Computed values

Formula	Space group	Theory	Result
trigonal Ge₂Te₃	P3̄1m, trigonal	r2SCAN	unit cell volume 308.3 Å³; number of atoms in the cell 10
Zr2S3Te	R-3m	PBEsol	cell volume (hexagonal axes) 875.0 Å³; number of formula units Z 6
cubic perovskite O₃SnTi	-	PBE	unit cell volume 61.50 Å³; number of atoms in the cell 5
monoclinic LiN₉Na₂	C2/m, monoclinic	vdW-DF2	conventional cell volume (24 atoms) 324.6 Å³
hexagonal Hf₅Te₆Ti	P6̄2m, hexagonal	HSE06	conventional cell volume (Z = 1) 274.3 Å³
Hf4Si2CN	P-3m1	r2SCAN	unit cell volume (8 atoms) 120.8 Å³
rhombohedral silver sulfide iodide	R3, rhombohedral	r2SCAN	volume of the unit cell (hexagonal axes) 353.7 Å³; number of atoms in the cell 15; volume per atom 23.58 Å³
ScAl3N4	P-43m	PBE	cell volume 92.91 Å³; number of formula units Z 1
Mg2RhGe	P63/mmc	r2SCAN	unit cell volume (8 atoms) 138.5 Å³; volume per atom 17.31 Å³
Os	P63/mmc	r2SCAN+D3	volume of the unit cell (2 atoms) 27.80 Å³; volume per atom 13.90 Å³
trigonal Ga₂In₄PSb₅	P3m1, trigonal	r2SCAN	volume of the unit cell (12 atoms) 377.4 Å³
rhombohedral scandium oxide	R3̄, rhombohedral	PBEsol	unit cell volume (hexagonal axes) 364.0 Å³; number of atoms in the cell 30; volume per atom 12.13 Å³